DFT results

With r2SCAN shifted to the HSE06 gap, we obtain for NaGdGe2O6 in C2/c a refractive index at long wavelengths of 1.73, an electronic permittivity of 3.00, a refractive index at 589 nm of 1.75, a birefringence at long wavelengths of 0.025, a birefringence at 589 nm of 0.026 and a Abbe number of 49.
Calculations on cubic ScLiCs2At6 in No. 225 with r2SCAN+rVV10 shifted to the HSE06 gap yield a refractive index at long wavelengths of 2.15, an electronic permittivity of 4.61, a refractive index at 589 nm of 2.30, a Abbe number of 8.1, an onset of direct absorption at 1 per μm of 2.92 eV and a calculated onset above band gap of 0.13 eV.
Calculations on U2Ta6O19 in Cmcm with r2SCAN+U shifted to the HSE06 gap yield a refractive index at long wavelengths of 2.19, an electronic permittivity of 4.78, a refractive index at 589 nm of 2.27, a birefringence at long wavelengths of 0.103, a birefringence at 589 nm of 0.138 and an onset of direct absorption at 1 per μm of 2.48 eV.
Calculations on cubic MoUBa2O6 in No. 225 with r2SCAN+U shifted to the HSE06 gap yield a refractive index at long wavelengths of 2.25, an electronic permittivity of 5.05, a refractive index at 589 nm of 2.40, an onset of direct absorption at 1 per μm of 2.53 eV, a calculated onset above band gap of 0.45 eV and an onset of direct absorption at 10 per μm of 2.97 eV.
Calculations on Ca2MgP2 in Cmc21 with r2SCAN shifted to the HSE06 gap yield a refractive index at long wavelengths of 2.66, an electronic permittivity of 7.06, a refractive index at 589 nm of 2.97, a birefringence at long wavelengths of 0.014, a birefringence at 589 nm of 0.023 and an onset of direct absorption at 1 per μm of 2.42 eV.
Calculations on triclinic TeBr2 (tellurium dibromide) in No. 1 with r2SCAN shifted to the HSE06 gap + SOC yield a refractive index at long wavelengths of 2.91, an electronic permittivity of 8.46, a refractive index at 589 nm of 3.30, a birefringence at long wavelengths of 0.418, a birefringence at 589 nm of 0.313 and an onset of direct absorption at 1 per μm of 1.61 eV.
With r2SCAN+U shifted to the HSE06 gap, we obtain for monoclinic Fe5O2F8 in No. 14 a refractive index at long wavelengths of 1.76, an electronic permittivity of 3.09, a refractive index at 589 nm of 1.83, a birefringence at long wavelengths of 0.184, a birefringence at 589 nm of 0.262 and an onset of direct absorption at 1 per μm of 2.97 eV.
Calculations on monoclinic Au2CuF8 in No. 14 with r2SCAN shifted to the HSE06 gap yield a refractive index at long wavelengths of 1.73, an electronic permittivity of 2.99, a refractive index at 589 nm of 1.76, a birefringence at long wavelengths of 0.278, a birefringence at 589 nm of 0.308 and a Abbe number of 28.
Calculations on orthorhombic RbGe2Br5 in No. 63 with r2SCAN+rVV10 shifted to the HSE06 gap yield a refractive index at long wavelengths of 2.40, an electronic permittivity of 5.77, a refractive index at 589 nm of 2.94, a birefringence at long wavelengths of 0.574, a birefringence at 589 nm of 1.544 and an onset of direct absorption at 1 per μm of 2.22 eV.
With r2SCAN+rVV10 shifted to the HSE06 gap, we obtain for Cs2LiPaSe4 in P2/m a refractive index at long wavelengths of 2.31, an electronic permittivity of 5.34, a refractive index at 589 nm of 2.54, a birefringence at long wavelengths of 0.215, a birefringence at 589 nm of 0.309 and an onset of direct absorption at 1 per μm of 2.45 eV.
Calculations on rhombohedral Fe(H2PO2)3 (iron(III) hypophosphite) in No. 148 with r2SCAN+rVV10 shifted to the HSE06 gap yield a refractive index at long wavelengths of 1.73, an electronic permittivity of 3.00, a refractive index at 589 nm of 1.76, a birefringence at long wavelengths of 0.072, a birefringence at 589 nm of 0.078 and a Abbe number of 35.
With r2SCAN+rVV10 shifted to the HSE06 gap, we obtain for trigonal NpLi2Rb3Cl9 in No. 164 a refractive index at long wavelengths of 1.71, an electronic permittivity of 2.91, a refractive index at 589 nm of 1.74, a birefringence at long wavelengths of 0.010, a birefringence at 589 nm of 0.013 and a Abbe number of 30.
Calculations on triclinic UCu2NaCl8 in No. 2 with r2SCAN+U shifted to the HSE06 gap yield a refractive index at long wavelengths of 2.00, an electronic permittivity of 4.00, a refractive index at 589 nm of 1.84, a birefringence at long wavelengths of 0.449, a birefringence at 589 nm of 0.368 and an onset of direct absorption at 1 per μm of 1.02 eV.
Calculations on monoclinic ThKCl5 in No. 15 with r2SCAN+rVV10 shifted to the HSE06 gap yield a refractive index at long wavelengths of 1.68, an electronic permittivity of 2.83, a refractive index at 589 nm of 1.71, a birefringence at long wavelengths of 0.052, a birefringence at 589 nm of 0.057 and a Abbe number of 38.
Calculations on Sr2Ca3As4 in P21/c with r2SCAN+rVV10 shifted to the HSE06 gap yield a refractive index at long wavelengths of 2.93, an electronic permittivity of 8.57, a refractive index at 589 nm of 3.19, a birefringence at long wavelengths of 0.114, a birefringence at 589 nm of 0.175 and an onset of direct absorption at 1 per μm of 1.27 eV.
Calculations on monoclinic C8H16N6NiO4 in No. 14 with r2SCAN+rVV10 shifted to the HSE06 gap yield a refractive index at long wavelengths of 1.65, an electronic permittivity of 2.72, a refractive index at 589 nm of 1.67, a birefringence at long wavelengths of 0.121, a birefringence at 589 nm of 0.126 and a Abbe number of 48.
With r2SCAN+rVV10 shifted to the HSE06 gap, we obtain for rhombohedral ScAgTe2 in No. 166 a refractive index at long wavelengths of 3.30, an electronic permittivity of 10.9, a refractive index at 589 nm of 4.34, a birefringence at long wavelengths of 0.185, a birefringence at 589 nm of 0.453 and an onset of direct absorption at 1 per μm of 1.73 eV.
With r2SCAN shifted to the HSE06 gap, we obtain for triclinic Ti2O9P2 in No. 2 a refractive index at long wavelengths of 1.74, an electronic permittivity of 3.01, a refractive index at 589 nm of 1.78, a birefringence at long wavelengths of 0.087, a birefringence at 589 nm of 0.097 and a Abbe number of 26.
With r2SCAN shifted to the HSE06 gap, we obtain for triclinic PdBa2H2S10O34 in No. 2 a refractive index at long wavelengths of 1.61, an electronic permittivity of 2.58, a refractive index at 589 nm of 1.62, a birefringence at long wavelengths of 0.042, a birefringence at 589 nm of 0.048 and a Abbe number of 58.
With r2SCAN+U shifted to the HSE06 gap, we obtain for cubic ScCoLa2O6 in No. 225 a refractive index at long wavelengths of 2.22, an electronic permittivity of 4.95, a refractive index at 589 nm of 2.28, a Abbe number of 30, an onset of direct absorption at 1 per μm of 4.75 eV and a calculated onset above band gap of 0.55 eV.
With r2SCAN shifted to the HSE06 gap, we obtain for monoclinic Ca2B6O11 (dicalcium hexaborate) in No. 14 a refractive index at long wavelengths of 1.63, an electronic permittivity of 2.67, a refractive index at 589 nm of 1.65, a birefringence at long wavelengths of 0.053, a birefringence at 589 nm of 0.055 and a Abbe number of 86.
With r2SCAN shifted to the HSE06 gap, we obtain for trigonal TbSmCF2 in No. 156 a refractive index at long wavelengths of 2.55, an electronic permittivity of 6.51, a refractive index at 589 nm of 3.15, a birefringence at long wavelengths of 0.268, a birefringence at 589 nm of 0.584 and an onset of direct absorption at 1 per μm of 1.88 eV.
With r2SCAN shifted to the HSE06 gap, we obtain for rhombohedral Bi2PbCaO6 in No. 146 a refractive index at long wavelengths of 2.27, an electronic permittivity of 5.14, a refractive index at 589 nm of 2.38, a birefringence at long wavelengths of 0.068, a birefringence at 589 nm of 0.091 and a Abbe number of 14.
Calculations on monoclinic HgZrAs2O8 in No. 12 with r2SCAN shifted to the HSE06 gap yield a refractive index at long wavelengths of 1.77, an electronic permittivity of 3.14, a refractive index at 589 nm of 1.80, a birefringence at long wavelengths of 0.100, a birefringence at 589 nm of 0.108 and a Abbe number of 41.